DFT results

## Tl2InGaTe4 [P42/mcm]
AMSET without the carriers' screening of phonons (r²SCAN's bands fitted to HSE06's, with spin-orbit coupling) results
μe (AMSET, 600 K): 20 cm²/Vs
n-type PF_max at 600 K calculated with AMSET: 17.0 μW/(cm K²)
S (AMSET, ne = 10¹⁹ cm⁻³, T = 600 K): -398 μV/K
zT_max (n-type, 600 K, assumed κ_lat): 0.61
electron mobility μe at 600 K along the second-highest-mobility axis (AMSET): 18 cm²/Vs
1/τ_POP (electrons, pure crystal, 600 K): 192.2 per ps